Within r²SCAN+rVV10, Pt2GaAl3 (Immm) is found to have a unit-cell volume of 205.3 Å³ and a number of formula units Z of 2.
Within r²SCAN+rVV10, Cd3BeS3Te (R3m) is found to have a unit cell volume (hexagonal axes) of 576.0 Å³, a number of atoms in the cell of 24 and a volume per atom of 24.00 Å³.
A15 V3Ir was studied in PBE, where its unit-cell volume equals 109.4 Å³ and its number of formula units Z equals 2.
VW2Se4Te2 (P3m1) was studied in r²SCAN+rVV10, where its cell volume (Z = 1) equals 205.6 Å³.
Hg2Pb3SSe4 (R3m) was studied in HSE06, where its cell volume V (hexagonal axes) equals 1026 Å³ and its number of formula units Z equals 3.
Within mBEEF, Ga4NAs2P (R3m) is found to have a volume of the unit cell (hexagonal axes) of 465.6 Å³ and a number of formula units Z of 3.
BaSc2ZrO6 (I-42m) was studied in PBEsol, where its volume of the conventional unit cell (20 atoms) equals 255.0 Å³.
Within PET-OMat-S (machine-learned potential), Sr3FeCu2O6 (C2/m) is found to have a volume of the conventional unit cell of 328.9 Å³, a number of formula units Z of 2 and a volume per atom of 13.71 Å³.
AcBiTe (I4/mmm) was studied in r²SCAN+rVV10, where its unit cell volume (12 atoms) equals 422.4 Å³.
Within r2SCAN, CsMnTe2 (I-4m2) is found to have a unit-cell volume (Z = 2) of 304.0 Å³.
rock-salt ZrN (Fm-3m) was studied in r²SCANh, where its unit cell volume equals 95.84 Å³ and its number of formula units Z equals 4.
Within r2SCAN, Sc8RhCu2 (C2/m) is found to have a volume of the conventional unit cell of 445.5 Å³ and a number of atoms in the cell of 22.
ScIn2AlN4 (Cmmm) was studied in r2SCAN, where its conventional cell volume equals 181.8 Å³ and its number of atoms in the cell equals 16.
Within revPBE, half-Heusler LiMgBi is found to have a conventional cell volume of 326.3 Å³, a number of atoms in the cell of 12 and a volume per atom of 27.19 Å³.
Bi2Se3 (P21/m) was studied in SCAN+rVV10, where its volume of the unit cell equals 304.1 Å³, its number of atoms in the cell equals 10 and its volume per atom equals 30.41 Å³.
SrBi2Te4 (R-3m) was studied in vdW-DF3-opt2, where its cell volume (hexagonal axes, 21 atoms) equals 743.2 Å³ and its volume per atom equals 35.39 Å³.
Within PBEsol, FeB-type ThSi is found to have a cell volume V of 188.2 Å³ and a number of atoms in the cell of 8.
Within r²SCAN+D3(BJ)-ATM, CuC4N2H4Cl2 (C2/m) is found to have a unit cell volume of 296.3 Å³ and a number of atoms in the cell of 26.
Within r²SCAN+U+rVV10, MnThBr6 (P-31m) is found to have a volume of the unit cell (8 atoms) of 271.7 Å³.
Within PBEsol, Ga3BN2As2 (Pm) is found to have a conventional cell volume of 109.7 Å³ and a number of atoms in the cell of 8.
Hg3Cd2Se5 (R3m) was studied in r2SCAN, where its unit cell volume (hexagonal axes) equals 878.3 Å³ and its number of formula units Z equals 3.
Cs2LiNF6 (Fm-3m) was studied in r²SCANh, where its unit cell volume equals 594.7 Å³ and its number of atoms in the cell equals 40.
Li3FeAl2O6 (I-42d) was studied in r²SCAN+U, where its volume of the conventional unit cell (48 atoms) equals 499.7 Å³.
Within r2SCAN, AlGeO(BO3) (Pnma) is found to have a volume of the unit cell of 306.0 Å³ and a number of atoms in the cell of 28.